Calculated properties

Compound; Symmetry; Functional; Remark; Unit-cell volume [Å³]; Number of formula units Z; Volume per atom [Å³]
In3GaTeSeS2; Pm; PET-OMAD-S+D3(BJ) (machine-learned potential); doubtful: it relaxed to a cell whose proportions differ from the given one's by over 8%; 183.9; 1; 22.98